Computed values

Formula	Space group	Case	Theory	Remark	Result
cubic Sr2Si	Fm-3m	-	PBEsol+D3(BJ)	-	calculated bandgap 0.8 eV
monoclinic hafnium(IV) oxide	P21/c	Y_Hf-Si_Hf complex	HSE06 hybrid DFT	shallow levels aren't counted	highest stable charge state 2 e